WO3 (space group No. 63) by r²SCAN → energy above hull 0.0 meV/atom, cohesive energy 6.43 eV/atom, density 6.88 g/cm³, formation energy with spin-orbit coupling -2.293 eV/atom [expt.: WO3 (P21/c): cohesive energy = 2439.8 kJ/mol (atomisation enthalpy at 298 K), density = 7.16 g/cm³ (specific gravity), formation enthalpy = -201.45 kcal/mol (298 K, yellow form)]
MgO(100) (Fm-3m) with a V3S(100) (I-42m) overlayer, lattice match 2 by r2SCAN+rVV10 → shortest distance across 2.04 Å, interface dipole 1.64 eV